First-principles data

According to r2SCAN+rVV10, Fr$_{2}$I$_{4}$Yb in I4/mmm has a unit cell volume (Z = 2) of 707.6 Å³.

According to PBE, Al$_{5}$Au$_{4}$In$_{3}$ in P-42m has a unit cell volume of 247.7 Å³ and a number of formula units Z of 1.

At the rev-vdW-DF2 level, manganese aluminate spinel in Fd-3m shows a unit cell volume of 557.8 Å³ and a number of formula units Z of 8.

According to r2SCAN, beta-silicon nitride has a unit cell volume of 145.5 Å³ and a number of atoms in the cell of 14.

At the HSEsol level, Ge$_{14}$Mg$_{13}$PSb$_{27}$Zn in P1 shows a unit cell volume (Z = 1) of 1677 Å³.

According to r2SCAN, CrNb5O6 in P4/mmm has a unit cell volume of 292.8 Å³ and a number of atoms in the cell of 24.

At the PBE level, Ba3Ca2Sb3 in P63/mcm shows a unit cell volume (16 atoms) of 608.5 Å³.

According to r2SCAN+rVV10, Ag$_{2}$Al$_{2}$S$_{3}$Se in C2 has a unit cell volume of 347.7 Å³ and a number of formula units Z of 2.